SbAsTe3 (space group Pnma)
functional: r2SCAN+rVV10 shifted to the HSE06 gap
calculated excess of the optical onset over the energy gap: 0.16 eV
absorption threshold for vertical transitions at α = 10 μm⁻¹: 1.15 eV
direct optical absorption coefficient α at λ = 589 nm: 89 per μm
theoretical maximum power conversion efficiency of a 0.5 μm thick solar cell from direct absorption: 20.8 %

NbS2 (space group R-3m)
functional: r2SCAN+rVV10
principal component of the electric field gradient at the niobium site: -6.97 ×10²¹ V/m²
asymmetry parameter η of the Nb EFG tensor: 0.00
Nb quadrupolar coupling constant CQ (absolute value): 53.9 MHz
highest NQR transition frequency for Nb: 8.99 MHz
principal component of the electric field gradient at the sulfur site: -1.57 ×10²¹ V/m²
asymmetry parameter η of the S EFG tensor: 0.00

NiGe(BO3)2 (space group R-3)
functional: HSE06, on the structure from r2SCAN+U
electronic contribution to the dielectric constant: 3.46

Tl2AsCl5 (space group I4mm)
functional: HSE
calculated Eg (direct): 4.10 eV
calculated Eg^SOC: 3.75 eV
calculated smallest same-k valence-to-conduction gap with SOC: 3.75 eV

MoCu3 (space group Pmmn)
functional: GGA-PBEsol
D_calc: 9.566 g/cc
average nearest-neighbor distance: 2.518 Å
unit cell dimension a: 4.185 Å
b-axis lattice constant: 5.404 Å
c-axis length: 4.399 Å
⟨d⟩ from the Mo site to its 12 NNs: 2.611 Å

SrCa4P8 (space group C2/m), Se on P's site, site 8j at 0.22 0.35 0.73
functional: r2SCAN with HSE06 band edges
N_unpaired (q = +1): 0.00
N_unpaired (q = 0): 1
N_unpaired (q = -1): 0.00

Li4NiCuGa2 (space group P-4m2)
functional: r²SCAN
plasma frequency ωp: 6.46 eV
rms electron group velocity at EF: 7.47 ×10⁵ m/s
bulk resistivity × electron mean free path: 9.12 ×10⁻¹⁶ Ω m²
ħω_p,min: 6.06 eV
maximum plasma frequency: 6.65 eV
product of bulk resistivity and mean free path (ρ0λ) along the optimal axis: 8.63 ×10⁻¹⁶ Ω m²

RbTiTe2 (space group C2/c)
functional: r2SCAN+rVV10
mh* (∥ c): 2.3 mₑ